r2SCAN predicts that rock-salt TiC in Fm-3m has a unit cell volume (Z = 4) of 81.35 Å³. AM05 gives orthorhombic Cr$_2$SiO$_4$ in Fddd (remark: it relaxed far from the starting structure) a unit cell volume of 598.1 Å³, a number of formula units Z of 8 and a volume per atom of 10.68 Å³. r2SCAN predicts that tetragonal In$_8$MgLa$_2$ in P4/mmm has a unit cell volume (Z = 1) of 296.1 Å³. PBE+D3(BJ) predicts that alpha-HgS has a unit-cell volume of 143.6 Å³ and a number of atoms in the cell of 6. PBEsol gives Ta4CrC5 in R-3m a volume of the conventional unit cell (hexagonal axes, Z = 3) of 314.8 Å³. LDA gives tetragonal AlAuMg$_4$ in I422 a unit-cell volume (12 atoms) of 233.9 Å³. PBE+SOC predicts that rhombohedral SnCu in R$\bar{3}$m has a cell volume (hexagonal axes) of 116.4 Å³ and a number of formula units Z of 3. r2SCAN predicts that monoclinic Al$_7$Ti$_3$ in C2/m has a cell volume (Z = 2) of 313.4 Å³. r2SCAN gives tetragonal Ru$_5$Al$_4$ in I4/mmm a cell volume V (Z = 2) of 257.9 Å³. LDA gives monoclinic Ta$_3$Cd$_2$O$_8$ in C2/m a cell volume V (Z = 2) of 332.0 Å³. r2SCAN+rVV10 predicts that orthorhombic PbBa$_4$Br$_{10}$ in Immm has a volume of the unit cell of 1094 Å³ and a number of formula units Z of 2. PBE gives Li2LaSn in Fm-3m a volume of the conventional unit cell of 348.0 Å³ and a number of formula units Z of 4. r2SCAN+D3(BJ)-ATM gives orthorhombic In$_2$O$_3$ in Pbcn a unit cell volume (Z = 4) of 245.4 Å³. r2SCAN predicts that tetragonal ZnAgIn$_2$ in P4mm has a unit cell volume (4 atoms) of 82.71 Å³. r2SCAN+rVV10 gives cubic Be$_6$Li$_6$K$_8$GeF$_{30}$ in Pm$\bar{3}$ a volume of the conventional unit cell (Z = 1) of 808.9 Å³. PET-OMat-S (machine-learned potential) gives tetragonal TaV$_4$C$_5$ in I4/m a conventional cell volume (20 atoms) of 190.5 Å³. r2SCANh gives Cd2Au2O7 in Fd-3m a conventional cell volume (88 atoms) of 1058 Å³ and a volume per atom of 12.02 Å³. PBEsol gives cubic CrZr$_3$N$_4$ in Pm$\bar{3}$m a cell volume V of 90.16 Å³ and a number of atoms in the cell of 8. r2SCAN+rVV10 gives rock-salt TaC in Fm$\bar{3}$m a unit-cell volume of 88.40 Å³ and a number of atoms in the cell of 8. MACE-MPA-0+D3(BJ) (machine-learned potential) gives monoclinic SbSeCl in P2$_1$/m a unit cell volume of 170.6 Å³, a number of atoms in the cell of 6 and a volume per atom of 28.43 Å³. PET-OMat-S (machine-learned potential) gives trigonal Al$_3$InP$_4$ in P3m1 a cell volume V (8 atoms) of 177.3 Å³. r2SCAN predicts that tetragonal Ni$_2$Co$_2$Fe in I4mm has a unit cell volume (10 atoms) of 108.6 Å³. PBEsol gives rhombohedral Y$_3$AsO$_6$ in R$\bar{3}$ a cell volume V (hexagonal axes) of 846.1 Å³, a number of atoms in the cell of 60 and a volume per atom of 14.10 Å³. r2SCAN predicts that orthorhombic CuPd$_2$V in Fmmm has a unit cell volume of 221.2 Å³ and a number of formula units Z of 4. r2SCAN+SOC gives rhombohedral In$_3$Ga$_2$As$_2$Bi$_3$ in R3m a conventional cell volume (hexagonal axes, Z = 3) of 960.0 Å³. LDA predicts that cubic Au$_3$V in Pm$\bar{3}$m has a unit cell volume of 64.83 Å³, a number of formula units Z of 1 and a volume per atom of 16.21 Å³. HSE06 predicts that tetragonal GaCu$_2$AsSe$_4$ in I$\bar{4}$ has a unit cell volume of 375.0 Å³, a number of formula units Z of 2 and a volume per atom of 23.43 Å³. MACE-MPA-0+D3(BJ) (machine-learned potential) gives cubic SrTiO3 in Pm-3m a volume of the unit cell of 60.12 Å³ and a number of atoms in the cell of 5. r2SCAN+D3(BJ) predicts that C6H3Cl2NO2 in P21/m has a unit-cell volume of 349.3 Å³ and a number of atoms in the cell of 28. PET-OMAD-S (machine-learned potential) gives TlHf$_2$C MAX phase a conventional cell volume of 139.2 Å³ and a number of formula units Z of 2. PET-OMAD-S (machine-learned potential) predicts that monoclinic Zn$_2$Cd$_2$Se$_3$Te in Pm has a cell volume V of 212.7 Å³, a number of formula units Z of 1 and a volume per atom of 26.59 Å³. r2SCAN+rVV10 gives trigonal RuLiCsCl$_6$ in P312 a unit cell volume (Z = 1) of 265.6 Å³.